| Compound | Symmetry | Theory | Remark | Result |
|---|---|---|---|---|
| MnPt8 | I4/mmm | r2SCAN meta-GGA | - | magnetic moment 5.23 μB per formula unit |
| Ti2AlC MAX phase | P63/mmc | revPBE+D3 | - | total moment μ_tot 0.00 μB per formula unit |
| Mn3FeSe5 | Cm | r2SCAN meta-GGA | - | total spin moment 0.00 μB/formula unit |
| BaC6 | P6_3/mmc | r2SCAN meta-GGA | - | total magnetic moment per formula unit 0.00 μB |
| NaIr5P3 | P4/nmm | r2SCAN meta-GGA | - | magnetic moment 0.00 μB per formula unit |
| Ru2TiGe | Fm-3m | r2SCAN+rVV10 | - | magnetic moment 0.00 μB per formula unit |
| GaOF | Pmn2_1 | r2SCAN meta-GGA | - | net moment per formula unit 0.00 μB |
| Ba2CuHgO4 | P4/mmm | r2SCAN+rVV10 | - | total spin moment 0.00 μB/formula unit |
| CuCrTiSe4 | Ima2 | DFT (PBEsol) | another spin order may be lower | net magnetisation per formula unit 2.97 μ_B |
| Ta2W2O11 | R-3m | r2SCAN+rVV10 | - | net magnetisation per formula unit 0.00 μ_B |
| Tm5Cd3 | P6_3/mcm | r2SCAN meta-GGA | 4f moments left out | magnetic moment 0.00 μB/formula unit |
| PNCl2 | I-42d | r2SCAN+D4 | - | total spin moment per formula unit 0.00 μB |
| Ba2ZnNiO5 | P-62m | r2SCAN+U | - | total moment μ_tot 0.00 μB per formula unit |
| M-YNbO4 | - | r2SCAN meta-GGA | - | total magnetic moment 0.00 μB per formula unit |
| Rh2As | P4/nmm | r2SCAN meta-GGA | - | magnetic moment per formula unit 0.00 μB |
| Fe4IrPd3 | P4/mmm | DFT (PBEsol) | another spin order may be lower | net moment per formula unit 12.05 μB |